Q: What does PET-OMAD-S (machine-learned potential) give for AlGa5N4Sb2 (P3m1, #156)?
A: The unit cell volume is 188.9 Å³, the number of formula units Z is 1 and the volume per atom is 15.74 Å³.

Q: What does r²SCAN give for TaWRu3Co3 (P4mm)?
A: The unit cell volume (Z = 1) is 104.0 Å³.

Task: estimate the r2SCAN+rVV10 result for C8H8HoNO9 (P-1, #2).
Answer: unit cell volume (Z = 2) 519.5 Å³

Q: What does r²SCAN give for BrCdCl3K2 (Cm, #8)?
A: The unit cell volume (Z = 2) is 406.8 Å³.

Q: What does LDA give for Ti2Si (I4/mcm)?
A: The unit cell volume is 177.1 Å³ and the number of atoms in the cell is 12.

Q: What does HSE06+D3 give for CuLaOSe (P4/nmm, #129)?
A: The unit cell volume (8 atoms) is 137.7 Å³.

Q: What does PBEsol give for HgZn4Se2Te3 (R3m)?
A: The unit cell volume (hexagonal axes) is 808.9 Å³ and the number of formula units Z is 3.

Task: estimate the r²SCAN result for Ga2HfZr (I-4m2, #119).
Answer: unit cell volume 301.0 Å³, number of formula units Z 4 and volume per atom 18.82 Å³

Task: estimate the PBEsol result for Al3CoNiRh (P3m1, #156).
Answer: unit cell volume 72.90 Å³ and number of atoms in the cell 6

Q: What does HSE06 give for Cu2NbZn3 (P4/mmm, #123)?
A: The unit cell volume (6 atoms) is 83.81 Å³ and the volume per atom is 13.97 Å³.

Task: estimate the r²SCAN result for Hf3N6W (R3, #146).
Answer: unit cell volume (hexagonal axes, Z = 6) 736.2 Å³

Q: What does AM05 give for B4CaO7 (P21/c, #14)?
A: The unit cell volume is 966.7 Å³, the number of atoms in the cell is 96 and the volume per atom is 10.07 Å³.

Task: estimate the vdW-DF-cx result for LaO4Ta (I41/amd, #141).
Answer: unit cell volume (Z = 4) 396.8 Å³

Task: estimate the EAM (force field) result for CoPt5 (P4/mmm, #123).
Answer: unit cell volume 85.95 Å³, number of atoms in the cell 6 and volume per atom 14.32 Å³

Task: estimate the LDA result for epsilon-Bi2O3.
Answer: unit cell volume (20 atoms) 340.8 Å³ and volume per atom 17.04 Å³

Task: estimate the rVV10 result for GeBiSb3Te7 (P3m1).
Answer: unit cell volume (12 atoms) 402.3 Å³